Computed values

AlCrTaC (11-20) surface [P-6m2, No. 187], 7.4 Å slab by r2SCAN+rVV10 → E_vac − EF 4.00 eV
CuAuSn [I4/mmm], (001) surface, ending in Sn over Au by r2SCAN meta-GGA → E_vac − EF 4.61 eV
MgRuRhSi [F-43m], (110) surface, 12.6 Å film by AM05 → E_vac − EF 4.08 eV
B2 AlSc (111) surface, outermost layer a half-occupied layer of Al, subsurface Sc by r2SCAN meta-GGA → E_vac − EF 3.93 eV
IrTa (102) surface [Pmma, No. 51] by r2SCAN meta-GGA → E_vac − EF 4.51 eV
PtNd (100) surface [Cmcm, No. 63], 5.8 Å slab by DFT (PBEsol) → E_vac − EF 3.18 eV
Zr2Y3N4 (201) surface [C2/m, No. 12] by r2SCAN meta-GGA → E_vac − EF 2.80 eV
PdMg4La (100) surface [Pmma, No. 51], outermost layer Mg, subsurface LaMgPd by r2SCAN meta-GGA → E_vac − EF 3.40 eV